Calculated properties

| Crystal | Space group | Method | Result |
|---|---|---|---|
| orthorhombic VRhIr2 | No. 63 | DFT (r2SCAN) | average volume per atom 13.7 Å^3/atom |
| orthorhombic CaAl4S7 | No. 31 | hybrid DFT (HSE06) | calculated lowest direct bandgap 4.49 eV; bandgap calculated with spin–orbit coupling (SOC) 4.35 eV |
| monoclinic Th2O(AsO3)(AsO4) | No. 8 | r²SCAN shifted to the HSE06 gap | static index of refraction (electronic only) 1.91; electronic dielectric constant 3.66; n(589 nm) 1.95; static electronic birefringence 0.081; birefringence (λ = 589 nm) 0.086; Abbe number V_d 38 |
| C14H9Cl2NO | P21 | r²SCAN+rVV10 | average volume per atom 10.7 Å^3/atom |